{"formula": "P2O2Br8", "sg": "#2", "xc": "r²SCAN+D4", "unit cell volume [Å³]": 386.3, "number of atoms in the cell": 12, "volume per atom [Å³]": 32.19}
{"formula": "GaInN2", "sg": "#166", "xc": "r2SCAN", "unit cell volume (hexagonal axes, 12 atoms) [Å³]": 131.9, "volume per atom [Å³]": 10.99}
{"formula": "ZnMg3O4", "sg": "#221", "xc": "r²SCAN+rVV10", "unit cell volume [Å³]": 74.80, "number of formula units Z": 1}
{"formula": "Cs3VF8", "sg": "P63mc", "xc": "r2SCAN", "conventional cell volume [Å³]": 497.5, "number of formula units Z": 2, "volume per atom [Å³]": 20.73}
{"formula": "GaTi2N", "sg": "#166", "xc": "r2SCAN", "cell volume V (hexagonal axes) [Å³]": 155.0, "number of atoms in the cell": 12, "volume per atom [Å³]": 12.92}
{"formula": "CdSnSi2O6", "sg": "C2/c", "xc": "SevenNet-l3i5 (machine-learned potential)", "volume of the unit cell [Å³]": 534.8, "number of formula units Z": 4}
{"formula": "Rh4CoAl5", "sg": "P4/mmm", "xc": "HSE06", "cell volume (10 atoms) [Å³]": 128.8, "volume per atom [Å³]": 12.88}
{"formula": "CeC2", "sg": "#139", "xc": "HISS", "unit cell volume [Å³]": 84.75, "number of atoms in the cell": 6}